Computed values

r2SCAN meta-GGA predicts that Au4In2SnBi in Fmmm has an imaginary part of the dielectric constant due to interband transitions at 3 eV of 5.5 and an imaginary part of the dielectric constant due to interband transitions at 5 eV of 3.3. r2SCAN meta-GGA predicts that ordered LiMg0.25Cd0.75 in P-4m2 has an imaginary part of the dielectric constant due to interband transitions at 3 eV of 16 and an imaginary part of the dielectric constant due to interband transitions at 5 eV of 2.0. r2SCAN meta-GGA gives La3Cu4 in Cmcm an imaginary part of the dielectric constant due to interband transitions at 0.5 eV of 105, an imaginary part of the dielectric constant due to interband transitions at 0.75 eV of 67, an imaginary part of the dielectric constant due to interband transitions at 1 eV of 47, an imaginary part of the dielectric constant due to interband transitions at 1.25 eV of 38, an imaginary part of the dielectric constant due to interband transitions at 1.5 eV of 31 and an imaginary part of the dielectric constant due to interband transitions at 2 eV of 18. r2SCAN meta-GGA predicts that NdNi2Al3 in P6/mmm has an imaginary part of the dielectric constant due to interband transitions at 0.5 eV of 40, an imaginary part of the dielectric constant due to interband transitions at 0.75 eV of 18, an imaginary part of the dielectric constant due to interband transitions at 1 eV of 15, an imaginary part of the dielectric constant due to interband transitions at 1.25 eV of 14, an imaginary part of the dielectric constant due to interband transitions at 1.5 eV of 14 and an imaginary part of the dielectric constant due to interband transitions at 2 eV of 14.